| crystal | space group | system | expt. | functional | remark | result |
|---|---|---|---|---|---|---|
| zinc-blende BeO | - | - | BeO (P63mc): refractive index = 1.679 (long-wavelength limit, n infinity) | r2SCAN meta-GGA | - | largest Pockels coefficient 0.72 pm/V; largest n3r 3.68 pm/V; largest n3r over the permittivity along the field 0.54 pm/V; refractive index 1.719 |
| Fe2CoSnC | Cmmm | - | - | r2SCAN meta-GGA | - | mean Bader charge (Fe) 0.51 e; mean Bader charge (Co) 0.14 e; mean Bader charge (Sn) 0.17 e; mean Bader charge (C) -1.32 e |
| Mg3 Y1 | Pm3̄m | - | - | HSE12 | - | volume 26 Å³/atom |
| Ge1 Hf3 O8 | P4̄3m | nitrogen incorporated on the oxygen sublattice (N_O), 4e site at (0.2, 0.2, 0.2), most favorable growth conditions for the defect | - | r2SCAN with HSE06 band edges | further charges may be stable | formation energy with Fermi level at valence band top (charge 0) 3.23 eV; formation energy with Fermi level at valence band top (charge -1) 4.85 eV |
| Ag3 S4 Sb1 | Pmn2₁ | conduction electrons | - | HSE06 + spin-orbit coupling | - | Seebeck coefficient at 300 K (doping 1e+18 per cm³) -276 μV/K; Seebeck coefficient at 300 K (doping 1e+19 per cm³) -110 μV/K; Seebeck coefficient at 300 K (doping 1e+20 per cm³) -31 μV/K |
| hexagonal WN(0001)/cubic ZrO₂(111) junction | - | - | - | r2SCAN+rVV10 | - | shortest distance across 2.15 Å; interface dipole 1.24 eV |
| Co5 Pt6 Si1 | Cmmm | - | - | r2SCAN meta-GGA | - | formation energy -0.2 eV/atom |
| Ta2 Ti2 Zn1 | Fmmm | - | - | PBEsol+DMFT | - | largest lasting moment of a d shell in the paramagnet 0.291 μB; largest instantaneous moment of a d shell 1.687 μB; mass enhancement of the quasiparticles 1.191 |
| Ge5 Pb3 Se2 Te6 | Cm | uniaxial [100] strain of +1%, laterally clamped | - | r2SCAN meta-GGA | - | calculated band gap 0.6 eV |
| H6 Hg1 Ru1 Sr1 | R3m | - | - | AM05 | - | lowest optical phonon at the zone centre (negative if imaginary) 76.03 cm⁻¹ |
| K2Cu2USe4 | C2/m | - | - | r2SCAN+rVV10 | - | energy above hull 0.0 meV/atom; cohesive energy 4.16 eV/atom; density 5.71 g/cm³; formation energy with spin-orbit coupling -1.168 eV/atom |
| Al3 Mn1 Pt4 | R3̄m | - | - | r2SCAN meta-GGA | - | bulk modulus 182 GPa |